{"compound": "PrAsTe", "space_group": "Pnma", "method": "hybrid DFT (HSE06)", "remark": "4f levels left out", "theoretical Eg^dir [eV]": 0.47}
{"compound": "Sc2SbAsO6", "space_group": "R3m", "system": "under biaxial strain of +0.8% in the (10-10) plane", "method": "hybrid DFT (HSE06)", "wavenumber of the lowest-lying optical phonon at the Brillouin zone centre (negative if imaginary) [1/cm]": 73.92}